the Fm-3m Co2FeAl(111)/Fddd RuAl2(001) interface was studied in r2SCAN+rVV10 (remark: this method failed a lab check: work of separation), where its work of separation per unit area equals 3.60 J m⁻².